{"compound": "GaSiO₃", "space_group": "#162", "method": "HSE06 hybrid DFT", "HSE06 birefringence at 248 nm": 0.149, "refractive index n at 248 nm from the HSE06 band structure": 1.96}